{"formula": "La₂Pd₆GeB", "sg": "R3̄m", "xc": "DFT-r2SCAN", "density of states at the Fermi level [per eV per atom]": 0.68}
{"formula": "MnPtSbO₆", "sg": "C2/c", "xc": "r2SCAN+U", "remark": "without LO-TO splitting", "ω_max(Γ) [cm^-1]": 658}
{"formula": "tetragonal ZnSnP₂ (110) on top of tetragonal AlGaAs₂ (112) [zincblende (110)], fit 3", "xc": "r2SCAN+rVV10", "remark": "not checked against measurements", "valence-band edge of ZnSnP₂ above that of AlGaAs₂ [eV]": -0.02, "conduction-band edge of ZnSnP₂ above that of AlGaAs₂ [eV]": -0.10}
{"formula": "Ir2PtCu2Al3", "sg": "Cmm2", "xc": "DFT-PBEsol", "θ_D from the mean sound velocity [K]": 327.7}
{"formula": "La₂IrPtC", "sg": "P4/mmm", "xc": "DFT-r2SCAN", "remark": "metallic, and in good metals electrons carry most of the heat", "B/G ratio": 2.95, "longitudinal sound velocity [km/s]": 4.03, "shear-wave speed c_s [km/s]": 1.95, "v_m [km/s]": 2.19, "Debye temperature θ_D [K]": 234, "minimum lattice thermal conductivity [W/(m·K)]": 0.57}
{"formula": "Rb₃Al₂Bi₃", "sg": "Cmcm", "xc": "r2SCAN+rVV10", "effective electron mass in the c direction [mₑ]": 0.26, "electron effective mass along a [mₑ]": 0.81, "electron effective mass m_e* along the b direction [mₑ]": 6.5}
{"formula": "TaAl", "sg": "P6̄m2", "xc": "DFT (LDA)", "mean atomic volume [Å³ per atom]": 16.5}
{"formula": "Ba₂Cu₂FeF₁₂", "sg": "P1̄", "xc": "DFT-r2SCAN", "E_hull [meV per atom]": 0.0, "cohesive energy E_c [eV/atom]": 4.47, "D_calc [g/cm3]": 5.04}
{"formula": "amorphous Sc0.9Ca0.1O1.45 on GaN", "xc": "dielectric-dependent PBE0", "remark": "a learned potential made the glass", "calculated energy gap of the insulator [eV]": 6.071}
{"formula": "Zn2GeSiAs4", "sg": "I-4", "case": "(001) surface, ending in half a plane of As over ZnGe, from the bulk band edges", "xc": "DFT-r2SCAN", "surface ionization energy [eV]": 5.20}
{"formula": "Cs₃LuF₆", "sg": "Fm3̄m", "xc": "DFT-r2SCAN", "formation energy per atom [eV/atom]": -3.54}
{"formula": "rhombohedral LiRhO₂ (101̄4) on top of cubic GeTe (100)", "xc": "r2SCAN+rVV10 with HSE06 band edges", "valence-band edge of LiRhO₂ above that of GeTe [eV]": -1.42, "conduction-band edge of LiRhO₂ above that of GeTe [eV]": 1.68}
{"formula": "PdSeICl", "sg": "P1̄", "xc": "r2SCAN+rVV10", "average electron effective mass [mₑ]": 0.73}
{"formula": "BaMnF₅", "sg": "P2₁2₁2₁", "xc": "r2SCAN+U", "remark": "without LO-TO splitting", "ω_max(Γ) [cm^-1]": 642}
{"formula": "K2TlInCl6", "sg": "R3", "xc": "r2SCAN+rVV10", "average electron effective mass [mₑ]": 0.76}
{"formula": "Zr₂ZnN", "sg": "P6₃/mmc", "case": "V_N⁰, calculated in a cell of 32 atoms", "xc": "r2SCAN+SOC", "DOS near E_F (about ±0.4 eV) [states/eV per atom]": 0.500}
{"formula": "Ba₂IrO₆", "sg": "Fm3̄m", "xc": "DFT-r2SCAN", "compression modulus [GPa]": 64}
{"formula": "NaCu4(AsO4)3", "sg": "C2/c", "xc": "r2SCAN+U", "EFG tensor eigenvalue V_zz for Na [×10²¹ V/m²]": -0.70, "η_Q(Na)": 0.81, "magnitude of the Na quadrupole coupling constant [MHz]": 1.76, "max. NQR freq. (Na) [MHz]": 0.970}
{"formula": "AgFe(SO4)2", "sg": "C2/m", "case": "(110) surface, ending in O over S and O", "xc": "r2SCAN+U", "position of filled surface states above the valence band edge [eV]": 0.41, "direction-averaged surface stress (tensile positive) [N/m]": 0.3}
{"formula": "V₃Si₅C₈", "sg": "P3m1", "xc": "PET-OMat-S (machine-learned potential)", "mean atomic volume [Å³ per atom]": 11.0}
{"formula": "AlB2-type GdB₂", "xc": "DFT-r2SCAN", "remark": "metallic, and in good metals electrons carry most of the heat", "B/G ratio": 1.24, "longitudinal sound velocity [km/s]": 6.27, "shear-wave speed c_s [km/s]": 3.91, "v_m [km/s]": 4.31, "Debye temperature θ_D [K]": 553, "minimum lattice thermal conductivity [W/(m·K)]": 1.5}
{"formula": "La₅In₂Si", "sg": "Pbam", "xc": "DFT-r2SCAN", "maximum ρλ over the transport axes [×10⁻¹⁶ Ω m²]": 55.3}
{"formula": "Cs2CrCl4", "sg": "I4/mmm", "xc": "r2SCAN+U+rVV10", "charge-current spin polarization P_j [%]": 100}
{"formula": "KAlTe₂", "sg": "P4₂/m", "case": "(001)-plane biaxial strain: -1.5%", "xc": "SOGGA", "harmonic mean of the directional hole effective masses [mₑ]": 0.815, "E_strain [meV per atom]": 0.971, "average in-plane stress (σ_xx + σ_yy)/2 (tensile > 0) [GPa]": -0.221}
{"formula": "Mo5W3", "sg": "Cmmm", "xc": "PET-MAD-S 1.6 (machine-learned potential)", "mean atomic volume [Å³ per atom]": 15.9}
{"formula": "LaMgCu2", "sg": "P63/mmc", "xc": "phonons alone in r2SCAN, at 300 K", "r2SCAN electron mean free path at 300 K, including any spin-orbit correction [nm]": 4.0, "phonon-limited electrical resistivity at 300 K [μΩ·cm]": 35.61}
{"formula": "LuBiO₄", "sg": "P2₁/c", "xc": "DFT-r2SCAN", "n-type DOS effective mass [mₑ]": 0.35, "electron effective density of states (Nc) at 300 K [per cm³]": 5.3e+18, "energy distance from the lowest conduction band to the next [eV]": 1.33, "effective hole mass [mₑ]": 4.4, "hole DOS effective mass [mₑ]": 6.6, "effective density of states in the valence band at 300 K [per cm³]": 4.3e+20}
{"formula": "Ni₉GeSb₂", "sg": "P4/mmm", "case": "under uniaxial strain of -1% in the [001] direction", "xc": "DFT (LDA)", "DOS near E_F (about ±0.4 eV) [states/eV per atom]": 0.687}
{"formula": "BaFe(SeO₄)₂", "sg": "P1̄", "xc": "r2SCAN+U", "average electron effective mass [mₑ]": 0.54}
{"formula": "In2PbGeTe2", "sg": "Cm", "xc": "DFT-HSE06", "remark": "doubtful: it includes the strain energy of another functional's geometry", "mixing energy relative to InGeTe and InPbTe in the R3̄m structure [meV per atom]": -4.382}
{"formula": "monoclinic La₂Ti₂O₇", "case": "V_O, Wyckoff position 2a (0.4, 0.76, 0.06)", "xc": "r2SCAN with HSE06 band edges", "remark": "further charges may be stable", "E_ZPL (hole capture, initial charge +1) [eV]": 3.83, "reorganization energy for hole capture by the q = +1 defect [eV]": 0.91, "mean phonon energy ħω for hole capture at q = +1 [meV]": 67, "lower bound to the Huang-Rhys S factor for hole capture at a centre in charge state +1": 13.6, "classical NMP hole-capture barrier (initial charge state +1) [eV]": 2.32, "E_em (radiative h⁺ capture, initial charge +1) [eV]": 2.91}
{"formula": "Mg₂ZnAs₂", "sg": "P3m1", "xc": "evGW0 from r2SCAN", "E_g^dir (evGW₀) [eV]": 1.75}